Computed values

SrPd$_2$Sn (space group R$\bar{3}$m) by DFT (r2SCAN) -> absorptive part of the interband relative permittivity at 0.5 eV 4.1, absorptive part of the interband relative permittivity at 0.75 eV 3.2, absorptive part of the interband relative permittivity at 1 eV 2.5, absorptive part of the interband relative permittivity at 1.25 eV 2.7, absorptive part of the interband relative permittivity at 1.5 eV 12, absorptive part of the interband relative permittivity at 2 eV 5.6
KNpH$_2$Cl$_8$ (space group P$\bar{1}$) by r2SCAN+rVV10 -> net magnetization 0.00 Bohr magnetons per atom
Mg$_2$Rh$_5$ZnP$_2$ (space group P4/mbm) by DFT (r2SCAN) -> 400–700 nm absorption cross section per volume of a sphere in water in the small-particle limit 20 μm²/μm³, 700–1350 nm absorption cross section per volume of a sphere in water in the small-particle limit 5.3 μm²/μm³
ordered Hf$_{0.75}$Zr$_{0.25}$O$_2$ (space group I$\bar{4}$2m), Zr self-interstitial by hybrid DFT (HSE06) (remark: further charges may be stable) -> (3+/2+) thermodynamic transition level above the valence band edge 3.80 eV, (3+/2+) thermodynamic transition level below the conduction band edge 2.38 eV, (2+/+) thermodynamic transition level above the valence band edge 4.44 eV, (2+/+) thermodynamic transition level below the conduction band edge 1.74 eV
Ca$_2$IrAu$_3$Ga$_4$ (space group P$\bar{4}$m2) by DFT (r2SCAN) -> nearest-neighbour bond length d(Au–Ga) 2.53 angstrom, nearest-neighbour bond length d(Ir–Ga) 2.54 angstrom, nearest-neighbour bond length d(Ca–Au) 3.18 angstrom
Ba$_2$Ir$_7$O$_{18}$ (space group P$\bar{1}$) by hybrid DFT (HSE06) -> calculated band gap 0.76 eV
edgarbaileyite (Hg$_6$Si$_2$O$_7$), substitutional N on the O site, site 4i at 0.19 0 0.88 by r2SCAN with HSE06 band edges -> (0/−) thermodynamic transition level above the valence band edge 0.93 eV, (0/−) thermodynamic transition level below the conduction band edge 1.43 eV
Ga$_4$BiSb$_2$Te (space group I$\bar{4}$2m) by r2SCAN+rVV10 -> absorptive part of the interband relative permittivity at 0.5 eV 28, absorptive part of the interband relative permittivity at 0.75 eV 5.7, absorptive part of the interband relative permittivity at 1 eV 1.9, absorptive part of the interband relative permittivity at 1.25 eV 0.74, absorptive part of the interband relative permittivity at 1.5 eV 0.82, absorptive part of the interband relative permittivity at 2 eV 5.9
cubic Ti$_3$InN(111) on top of orthorhombic BiTaO$_4$(010) by r2SCAN+rVV10 -> shortest film–substrate distance 1.83 angstrom, interface dipole Δ 1.74 eV
alpha-Al$_2$O$_3$, electron carriers by r2SCAN+SOC -> maximum PF/τ at 300 K 2.6 ×10¹⁰ W/(m K² s), maximum PF/τ at 600 K 7.3 ×10¹⁰ W/(m K² s), maximum PF/τ at 900 K 13 ×10¹⁰ W/(m K² s)
Ag$_2$HgGeTe$_3$Se (space group Cm) by HSE06+SOC -> undoped σ/τ along the least conducting axis at 300 K 0.00028 ×10¹⁸ per Ω m s, undoped σ/τ along the least conducting axis at 600 K 0.039 ×10¹⁸ per Ω m s, undoped σ/τ along the least conducting axis at 900 K 0.31 ×10¹⁸ per Ω m s
Ba$_5$AuAs (space group P2$_1$/m) by r2SCAN+rVV10 -> K$_0$ 11 GPa
Nb$_{0.25}$V$_{1.75}$O$_5$ (space group C2/c), random substitutional alloy by hybrid DFT (HSE06) -> energy of the lowest conduction band near the k-point (0.75, 0, −0.37) above the valence-band top 2.85 eV, band gap to the lowest conduction band at (1, 0, 0) on the Brillouin zone boundary 2.86 eV, band gap to the lowest conduction band at (0.5, 0.5, 0) on the Brillouin zone boundary 3.20 eV
Na$_2$CeSb$_2$Se$_6$ (space group C2/m) by r2SCAN+rVV10 -> K$_0$ 32 GPa
NaHF2 (space group R-3m) by DFT (r2SCAN) -> ΔH$_f$ -2.39 eV/atom; vs experiment: formation enthalpy = -216.6 kcal/mol (298 K)
SrAl$_2$Sb$_2$O$_7$ (space group R32) by DFT (r2SCAN) -> strongest infrared line wavenumber 717 cm^-1, intensity of the strongest IR band 2753 km/mol, total infrared intensity 7243 km/mol, highest infrared-active longitudinal optical mode frequency 1006 cm^-1